{"formula": "Au2Pd3Y", "sg": "Cmmm, orthorhombic", "xc": "DFT-r2SCAN", "unit-cell volume (Z = 2) [Å³]": 208.0}
{"formula": "BaC5LaTi2", "sg": "P4/mmm, tetragonal", "xc": "vdW-DF3-opt2", "unit-cell volume [Å³]": 140.6, "number of atoms in the cell": 9}
{"formula": "Ca4CoIrRu2Sn8", "sg": "Cm, monoclinic", "xc": "DFT-r2SCAN", "conventional cell volume [Å³]": 703.7, "number of formula units Z": 2}
{"formula": "Ba2SrLu2O5Te", "sg": "I4/mmm", "xc": "DFT-PBEsol", "unit cell volume (Z = 4) [Å³]": 850.7}
{"formula": "Ag3IrLa4", "sg": "P4/mmm, tetragonal", "xc": "DFT-r2SCAN", "cell volume [Å³]": 211.7, "number of formula units Z": 1}
{"formula": "CaPdSn2", "sg": "P2_1/m, monoclinic", "xc": "DFT-r2SCAN", "unit cell volume [Å³]": 197.3, "number of formula units Z": 2, "volume per atom [Å³]": 24.66}
{"formula": "tetragonal BiIO", "xc": "LDA+U", "conventional cell volume [Å³]": 140.3, "number of atoms in the cell": 6, "volume per atom [Å³]": 23.38}
{"formula": "Ba2Te4Zr", "sg": "I4/mmm, tetragonal", "xc": "RPBE", "unit cell volume [Å³]": 562.7, "number of atoms in the cell": 14}
{"formula": "Ca2Ga4Rh3Zn", "sg": "P-4m2, tetragonal", "xc": "DFT-r2SCAN", "volume of the conventional unit cell (10 atoms) [Å³]": 181.0}
{"formula": "Sr3VPO8", "sg": "R3m", "xc": "DFT-PBEsol", "unit cell volume (hexagonal axes) [Å³]": 516.3, "number of formula units Z": 3, "volume per atom [Å³]": 13.24}
{"formula": "CuLa5Zn4", "sg": "P4/mmm, tetragonal", "xc": "DFT-r2SCAN", "cell volume (Z = 1) [Å³]": 259.9, "volume per atom [Å³]": 25.99}
{"formula": "ordered Sn0.6Si0.4", "sg": "Imm2, orthorhombic", "xc": "SCAN", "cell volume (20 atoms) [Å³]": 570.7}
{"formula": "NbSn2", "sg": "Fddd, orthorhombic", "xc": "DFT-PBEsol", "volume of the conventional unit cell [Å³]": 1056, "number of atoms in the cell": 48, "volume per atom [Å³]": 22.00}
{"formula": "AsMgNa", "sg": "P4/nmm, tetragonal", "xc": "DFT-r2SCAN", "unit cell volume (Z = 2) [Å³]": 136.4, "volume per atom [Å³]": 22.73}
{"formula": "B2 RhAl", "sg": "Pm-3m", "xc": "r2SCAN+D3(BJ)", "cell volume [Å³]": 26.02, "number of atoms in the cell": 2}
{"formula": "LiHg2GaTe4", "sg": "I-4", "xc": "DFT-PBEsol", "unit cell volume [Å³]": 505.6, "number of formula units Z": 2}